Q: What does r²SCAN give for monoclinic Ce₈TaS₁₇ (space group C2/m, monoclinic)?
A: The density of states at the Fermi level is 0.91 per eV per atom.

Q: What does r²SCAN give for MoRhPt2 (space group I-4m2)?
A: The density of states at the Fermi level is 0.92 per eV per atom.

Q: What does r²SCAN give for orthorhombic Ti₅FeRh₆ (space group Immm, orthorhombic)?
A: The density of states at the Fermi level is 0.58 per eV per atom.

Q: What does r²SCAN give for ZrNiIn (space group Pmma)?
A: The density of states at the Fermi level is 0.37 per eV per atom.

Q: What does r²SCAN give for monoclinic SrCa₄Ag₂ (space group P2₁/m, monoclinic)?
A: The density of states at the Fermi level is 0.83 per eV per atom.

Q: What does r²SCAN give for NaCl-type LaO?
A: The density of states at the Fermi level is 0.52 per eV per atom.

Task: estimate the r²SCAN result for Mg8CuIn2 (space group Immm).
Answer: density of states at the Fermi level 0.33 per eV per atom

Q: What does r²SCAN give for tetragonal La₂ZrPt₃Ge₄ (space group P-4m2, tetragonal)?
A: The density of states at the Fermi level is 0.40 per eV per atom.